1. PtNO2F6 (Cmmm): r2SCAN+D3(BJ) density of states within about 0.2 eV of the Fermi level 0.540 states/eV per atom, spin polarisation near the Fermi level -93.77 %, largest spin moment on one atom 0.424 μB